DFT results

Cs$_2$BaPu$_2$O$_7$ [No. 139]; r²SCAN+U; unit-cell volume 451.7 Å³; number of atoms in the cell 24
Co3Rh8Ga5 [Pm-3m]; r²SCAN; unit-cell volume 211.7 Å³; number of atoms in the cell 16; volume per atom 13.23 Å³
Ti$_3$Nb$_3$GeSi$_2$ [No. 189]; HSE; unit-cell volume 142.9 Å³; number of formula units Z 1
Bi4GeTe7 [P-3m1]; PBE0; unit-cell volume 417.1 Å³; number of atoms in the cell 12
SrTeO$_3$ [No. 40]; BEEF-vdW; unit-cell volume (Z = 4) 352.6 Å³
ω-Ta [P6/mmm]; HSE03; unit-cell volume (3 atoms) 55.47 Å³
trigonal Te [P3121]; r²SCAN+D3(BJ); unit-cell volume (3 atoms) 102.4 Å³; volume per atom 34.15 Å³
YNbO$_4$ [No. 65]; PET-OMAD-S (machine-learned potential); unit-cell volume 157.3 Å³; number of atoms in the cell 12
B$_{12}$AsP [No. 160]; LDA; unit-cell volume (hexagonal axes, Z = 3) 365.6 Å³
Mg5ZnO6 [P-4m2]; r²SCAN+D3(BJ); unit-cell volume 171.5 Å³; number of formula units Z 1; volume per atom 14.30 Å³
SrCu2Ge2 [I4/mmm]; AM05; unit-cell volume (10 atoms) 181.6 Å³; volume per atom 18.16 Å³
YScCu$_6$ [No. 123]; HSE; unit-cell volume (8 atoms) 124.6 Å³
Li2CuSb [F-43m]; GGA-PBEsol; unit-cell volume 245.9 Å³; number of formula units Z 4
GeBr$_4$ [No. 121]; PET-OMat-S+D3(BJ) (machine-learned potential); unit-cell volume (10 atoms) 351.7 Å³
Zr$_3$NiLiCuAl$_3$ [No. 190]; GGA-PBEsol; unit-cell volume 292.6 Å³; number of atoms in the cell 18
AlGaNi12Si2 [I4/mmm]; PET-OMat-S (machine-learned potential); unit-cell volume (32 atoms) 352.2 Å³